DFT results

DFT (r2SCAN) run on niobium-copper-nickel-titanium-zirconium amorphous alloy (30 at.% Nb, 20 at.% Cu, 20 at.% Ni, 15 at.% Ti and 15 at.% Zr) (remark: a learned potential made the glass; this method failed its lab check) finished: κ_total at 300 K = 5.53 W/(m K), 300 K electronic heat conductivity λe = 4.82 W/(m K), κL(300 K) = 0.72 W/(m K)
DFT (r2SCAN) run on titanium-tantalum-zirconium-silicon amorphous alloy (56 at.% Ti, 18 at.% Ta, 12 at.% Zr and 14 at.% Si) (remark: a learned potential made the glass; some cells are partly ordered; this method failed its lab check) finished: κ_total at 300 K = 4.71 W/(m K), 300 K electronic heat conductivity λe = 4.16 W/(m K), κL(300 K) = 0.55 W/(m K)